First-principles data

| compound | space group | case | functional | remark | result |
|---|---|---|---|---|---|
| triclinic Na4TiO4 | P-1 | holes | r²SCAN + spin-orbit coupling | The holes are so heavy that they may hop rather than move in bands, which the calculation assumes | maximum PF/τ at room temperature 5.3 ×10¹⁰ W/(m K² s); maximum PF/τ at 600 K 6.7 ×10¹⁰ W/(m K² s) |
| tetragonal AlSb | P4_2/mnm | holes | r²SCAN + spin-orbit coupling | The undoped crystal's own electrons and holes change the coefficient by 10 μV/K or more up to 10¹⁸ per cm³ at 900 K, and the second set's often at heavier doping and lower temperature too. Those values hang on the gap, and on giving electrons and holes the same relaxation time. r2SCAN usually makes a gap too narrow. HSE06 gives these bands a gap of 1.12 eV | maximum PF/τ at room temperature 4.3 ×10¹⁰ W/(m K² s); maximum PF/τ at 600 K 14 ×10¹⁰ W/(m K² s); maximum PF/τ at 900 K 30 ×10¹⁰ W/(m K² s) |
| tetragonal CuAlGeS4 | I-4 | holes | r²SCAN + spin-orbit coupling | - | maximum PF/τ at room temperature 36 ×10¹⁰ W/(m K² s); maximum PF/τ at 600 K 38 ×10¹⁰ W/(m K² s); maximum PF/τ at 900 K 37 ×10¹⁰ W/(m K² s) |
| monoclinic Ag2BiScS4 | P2/m | electrons | HSE06 + spin-orbit coupling | - | maximum PF/τ at room temperature 14 ×10¹⁰ W/(m K² s); maximum PF/τ at 600 K 40 ×10¹⁰ W/(m K² s); maximum PF/τ at 900 K 60 ×10¹⁰ W/(m K² s) |
| triclinic NaBrO2·3H2O | P-1 | holes | HSE06 + spin-orbit coupling | The holes are so heavy that they may hop rather than move in bands, which the calculation assumes | maximum PF/τ at room temperature 5.5 ×10¹⁰ W/(m K² s); maximum PF/τ at 600 K 5.5 ×10¹⁰ W/(m K² s); maximum PF/τ at 900 K 5.3 ×10¹⁰ W/(m K² s) |
| orthorhombic Sr5CaAl2O8F2 | Fmm2 | electrons | r²SCAN + spin-orbit coupling | - | maximum PF/τ at room temperature 7.1 ×10¹⁰ W/(m K² s); maximum PF/τ at 600 K 15 ×10¹⁰ W/(m K² s); maximum PF/τ at 900 K 20 ×10¹⁰ W/(m K² s) |
| monoclinic SrGaNbO5 | C2/c | electrons | r²SCAN + spin-orbit coupling | - | (PF/τ)_max (300 K, abs(S) ≥ 100 μV/K) 11 ×10¹⁰ W/(m K² s) |
| orthorhombic In2Te3 | Imm2 | holes | HSE06 + spin-orbit coupling | - | maximum PF/τ at room temperature 8.4 ×10¹⁰ W/(m K² s); maximum PF/τ at 600 K 18 ×10¹⁰ W/(m K² s); maximum PF/τ at 900 K 25 ×10¹⁰ W/(m K² s) |
| wurtzite BeO | P63mc | electrons | r²SCAN + spin-orbit coupling | - | maximum PF/τ at room temperature 3.2 ×10¹⁰ W/(m K² s); maximum PF/τ at 600 K 8.8 ×10¹⁰ W/(m K² s); maximum PF/τ at 900 K 16 ×10¹⁰ W/(m K² s) |
| rhombohedral Ba3MoO6 | R-3 | electrons | r²SCAN + spin-orbit coupling | - | maximum PF/τ at room temperature 11 ×10¹⁰ W/(m K² s); maximum PF/τ at 600 K 16 ×10¹⁰ W/(m K² s); maximum PF/τ at 900 K 18 ×10¹⁰ W/(m K² s) |
| tetragonal ordered Hg0.5Cd0.5Te | P-4m2 | holes | HSE06 + spin-orbit coupling | - | (PF/τ)_max (900 K, abs(S) ≥ 100 μV/K) 28 ×10¹⁰ W/(m K² s) |
| trigonal Mo3Se4S2 | P3m1 | holes | r²SCAN + spin-orbit coupling | The undoped crystal's own electrons and holes change the coefficient by 10 μV/K or more up to 10¹⁸ per cm³ at 600 K and up to 10¹⁹ at 900 K, and the second set's often at heavier doping and lower temperature too. Those values, of which some even have their sign reversed, hang on the gap, and on giving electrons and holes the same relaxation time. r2SCAN usually makes a gap too narrow. HSE06 gives these bands a gap of 0.83 eV | maximum PF/τ at room temperature 6.2 ×10¹⁰ W/(m K² s); maximum PF/τ at 600 K 19 ×10¹⁰ W/(m K² s); maximum PF/τ at 900 K 35 ×10¹⁰ W/(m K² s) |
| Hf2Pt2GaSb | I-42d | electrons | HSE06 + spin-orbit coupling | - | maximum PF/τ at room temperature 12 ×10¹⁰ W/(m K² s); maximum PF/τ at 600 K 30 ×10¹⁰ W/(m K² s); maximum PF/τ at 900 K 52 ×10¹⁰ W/(m K² s) |
| CsAuCl4 | C2/c | holes | HSE06 + spin-orbit coupling | - | maximum PF/τ at room temperature 13 ×10¹⁰ W/(m K² s); maximum PF/τ at 900 K 18 ×10¹⁰ W/(m K² s) |
| NaYGeO4 | Pnma | electrons | r²SCAN + spin-orbit coupling | - | maximum PF/τ at room temperature 2.8 ×10¹⁰ W/(m K² s); maximum PF/τ at 600 K 7.8 ×10¹⁰ W/(m K² s); maximum PF/τ at 900 K 14 ×10¹⁰ W/(m K² s) |
| orthorhombic CaMgGe | Pnma | holes | r²SCAN + spin-orbit coupling | The undoped crystal's own electrons and holes change the coefficient by 10 μV/K or more up to 10¹⁸ per cm³ at 300 K, up to 10¹⁹ at 600 K and up to 10²⁰ at 900 K, and the second set's often at heavier doping and lower temperature too. Those values, of which some even have their sign reversed, hang on the gap, and on giving electrons and holes the same relaxation time. r2SCAN usually makes a gap too narrow. HSE06 gives these bands a gap of 0.27 eV | maximum PF/τ at room temperature 4.6 ×10¹⁰ W/(m K² s); maximum PF/τ at 600 K 17 ×10¹⁰ W/(m K² s); maximum PF/τ at 900 K 32 ×10¹⁰ W/(m K² s) |
| cubic Cs2NaErCl6 | Fm-3m | holes | r²SCAN + spin-orbit coupling | - | maximum PF/τ at room temperature 25 ×10¹⁰ W/(m K² s); maximum PF/τ at 600 K 37 ×10¹⁰ W/(m K² s); maximum PF/τ at 900 K 42 ×10¹⁰ W/(m K² s) |
| trigonal BaPtTeO6 | P312 | holes | HSE06 + spin-orbit coupling | The holes are so heavy that they may hop rather than move in bands, which the calculation assumes | maximum PF/τ at room temperature 7.3 ×10¹⁰ W/(m K² s); maximum PF/τ at 600 K 12 ×10¹⁰ W/(m K² s); maximum PF/τ at 900 K 13 ×10¹⁰ W/(m K² s) |
| trigonal Mg2Ga2S5 | P-3m1 | electrons | HSE06 + spin-orbit coupling | - | maximum PF/τ at room temperature 5.3 ×10¹⁰ W/(m K² s); maximum PF/τ at 600 K 21 ×10¹⁰ W/(m K² s); maximum PF/τ at 900 K 45 ×10¹⁰ W/(m K² s) |
| cubic antiperovskite Ca3PN | - | holes | r²SCAN + spin-orbit coupling | - | maximum PF/τ at room temperature 7.0 ×10¹⁰ W/(m K² s); maximum PF/τ at 600 K 19 ×10¹⁰ W/(m K² s); maximum PF/τ at 900 K 34 ×10¹⁰ W/(m K² s) |
| RbBrF6 | R-3m | electrons | HSE06 + spin-orbit coupling | The electrons are so heavy that they may hop rather than move in bands, which the calculation assumes | maximum PF/τ at room temperature 15 ×10¹⁰ W/(m K² s); maximum PF/τ at 600 K 14 ×10¹⁰ W/(m K² s); maximum PF/τ at 900 K 12 ×10¹⁰ W/(m K² s) |
| chalcopyrite CdGeAs2 | I-42d | electrons | HSE06 + spin-orbit coupling | - | maximum PF/τ at room temperature 0.77 ×10¹⁰ W/(m K² s); maximum PF/τ at 600 K 2.1 ×10¹⁰ W/(m K² s); maximum PF/τ at 900 K 4.8 ×10¹⁰ W/(m K² s) |
| C6H4Cu2N4S2 | P21/c | electrons | HSE06 + spin-orbit coupling | - | maximum PF/τ at room temperature 10 ×10¹⁰ W/(m K² s); maximum PF/τ at 600 K 11 ×10¹⁰ W/(m K² s); maximum PF/τ at 900 K 9.5 ×10¹⁰ W/(m K² s) |
| monoclinic In3AsSe3 | Cm | electrons | r²SCAN + spin-orbit coupling | The undoped crystal's own electrons and holes change the coefficient by 10 μV/K or more up to 10¹⁸ per cm³ at 600 K and up to 10¹⁸ at 900 K, and the second set's often at heavier doping and lower temperature too. Those values hang on the gap, and on giving electrons and holes the same relaxation time. r2SCAN usually makes a gap too narrow. HSE06 gives these bands a gap of 0.91 eV | maximum PF/τ at room temperature 1.3 ×10¹⁰ W/(m K² s); maximum PF/τ at 600 K 3.5 ×10¹⁰ W/(m K² s); maximum PF/τ at 900 K 6.3 ×10¹⁰ W/(m K² s) |
| hexagonal BaI2 | - | holes | HSE06 + spin-orbit coupling | - | maximum PF/τ at room temperature 10 ×10¹⁰ W/(m K² s); maximum PF/τ at 600 K 18 ×10¹⁰ W/(m K² s); maximum PF/τ at 900 K 22 ×10¹⁰ W/(m K² s) |
| orthorhombic Ta2NbO7F | Cmmm | electrons | r²SCAN + spin-orbit coupling | - | maximum PF/τ at room temperature 11 ×10¹⁰ W/(m K² s); maximum PF/τ at 600 K 27 ×10¹⁰ W/(m K² s); maximum PF/τ at 900 K 43 ×10¹⁰ W/(m K² s) |
| orthorhombic HfTi2N4 | Cmcm | holes | HSE06 + spin-orbit coupling | - | maximum PF/τ at room temperature 3.2 ×10¹⁰ W/(m K² s); maximum PF/τ at 600 K 12 ×10¹⁰ W/(m K² s); maximum PF/τ at 900 K 23 ×10¹⁰ W/(m K² s) |
| Bi2WO6 | Pca21 | electrons | r²SCAN + spin-orbit coupling | - | maximum PF/τ at room temperature 6.1 ×10¹⁰ W/(m K² s); maximum PF/τ at 600 K 14 ×10¹⁰ W/(m K² s); maximum PF/τ at 900 K 21 ×10¹⁰ W/(m K² s) |
| monoclinic Na5Zr2F13 | C2/m | holes | HSE06 + spin-orbit coupling | The holes are so heavy that they may hop rather than move in bands, which the calculation assumes | maximum PF/τ at room temperature 16 ×10¹⁰ W/(m K² s); maximum PF/τ at 600 K 18 ×10¹⁰ W/(m K² s); maximum PF/τ at 900 K 18 ×10¹⁰ W/(m K² s) |
| PrBi | Fm-3m | holes | DFT-HSE06 | - | maximum PF/τ at room temperature 0.51 ×10¹⁰ W/(m K² s); maximum PF/τ at 600 K 2.1 ×10¹⁰ W/(m K² s); maximum PF/τ at 900 K 5.4 ×10¹⁰ W/(m K² s) |
| monoclinic Ba2SnTe2S2 | P2_1/m | holes | r²SCAN + spin-orbit coupling | The undoped crystal's own electrons and holes change the coefficient by 10 μV/K or more up to 10¹⁸ per cm³ at 900 K, and the second set's often at heavier doping and lower temperature too. Those values hang on the gap, and on giving electrons and holes the same relaxation time. r2SCAN usually makes a gap too narrow. HSE06 gives these bands a gap of 1.30 eV | maximum PF/τ at room temperature 3.4 ×10¹⁰ W/(m K² s); maximum PF/τ at 600 K 8.9 ×10¹⁰ W/(m K² s); maximum PF/τ at 900 K 14 ×10¹⁰ W/(m K² s) |
| monoclinic Tl2PbZrS4 | C2/c | electrons | HSE06 + spin-orbit coupling | - | (PF/τ)_max (300 K, abs(S) ≥ 100 μV/K) 2.5 ×10¹⁰ W/(m K² s); (PF/τ)_max (600 K, abs(S) ≥ 100 μV/K) 7.2 ×10¹⁰ W/(m K² s) |